When La2SbSe (#166) is calculated with r²SCAN, the unit-cell volume (hexagonal axes) is 381.6 Å³ and the number of atoms in the cell is 12.
When Mg3K2SiP4 (#21) is calculated with r2SCAN+rVV10, the volume of the conventional unit cell (20 atoms) is 473.4 Å³.